First-principles data

* Mg2Ir5BeB2 (P4/mbm, No. 127): r²SCAN shear modulus 115 GPa, Young's modulus 297 GPa
* Ba2Sn2Bi (Cmmm, No. 65): r2SCAN+rVV10 shear modulus 17.5 GPa, Young's modulus 45.0 GPa, Poisson ratio 0.29, density 6.62 g/cm³, hydrostatic bulk modulus 34.5 GPa, universal anisotropy index 1.6
* Ta3Nb3Rh2 (Pmm2, No. 25): r²SCAN shear modulus 106 GPa, Young's modulus 275 GPa, Poisson ratio 0.30, density 12.5 g/cm³, hydrostatic bulk modulus 226 GPa, universal anisotropy index 0.63
* Ca3InAs2N (Immm, No. 71): r²SCAN shear modulus 42.3 GPa, Young's modulus 104 GPa, Poisson ratio 0.23, density 4.30 g/cm³, hydrostatic bulk modulus 65.7 GPa, universal anisotropy index 0.40
* EuSbO4 (P2_1/c, No. 14): r²SCAN shear modulus 66.6 GPa, Young's modulus 174 GPa, Poisson ratio 0.31, density 7.25 g/cm³, hydrostatic bulk modulus 150 GPa, universal anisotropy index 1.1
* CaNi2Al9 (P6/mmm, No. 191): r²SCAN shear modulus 53.7 GPa, Young's modulus 134 GPa, Poisson ratio 0.25, density 3.23 g/cm³, hydrostatic bulk modulus 89.0 GPa, universal anisotropy index 0.11
* Y3PdAl3Ge2 (P-62m, No. 189): r²SCAN shear modulus 59 GPa, Young's modulus 147 GPa
* NaBiTe2 (R-3m, No. 166): r²SCAN shear modulus 18 GPa, Young's modulus 45 GPa
* TiCo4Ir (F-43m, No. 216): r²SCAN shear modulus 96.2 GPa, Young's modulus 253 GPa, Poisson ratio 0.31, density 10.9 g/cm³, hydrostatic bulk modulus 228 GPa, universal anisotropy index 0.02
* MoTc2 (P-3m1): r2SCAN+rVV10 shear modulus 120 GPa, Young's modulus 318 GPa
* PdHg4 (Im-3m, No. 229): r2SCAN+rVV10 shear modulus 30.6 GPa, Young's modulus 80.2 GPa
* BiCo2F9 (C2, No. 5): r2SCAN+U shear modulus 19.8 GPa, Young's modulus 46.6 GPa, Poisson ratio 0.18, density 5.03 g/cm³, hydrostatic bulk modulus 19.3 GPa, universal anisotropy index 4.2
* YNi5B2 (Immm, No. 71): r²SCAN shear modulus 93 GPa, Young's modulus 241 GPa
* Ti2MnN (P6_3/mmc, No. 194): r²SCAN shear modulus 103 GPa, Young's modulus 245 GPa
* Ba2RhAuGa (P4/nmm): r²SCAN shear modulus 15.8 GPa, Young's modulus 40.4 GPa, Poisson ratio 0.28, density 6.84 g/cm³, hydrostatic bulk modulus 25.1 GPa, universal anisotropy index 2.3
* ScPd6Cu (Fm-3m, No. 225): r²SCAN shear modulus 43.6 GPa, Young's modulus 120 GPa, Poisson ratio 0.38, density 10.4 g/cm³, hydrostatic bulk modulus 165 GPa, universal anisotropy index 2.9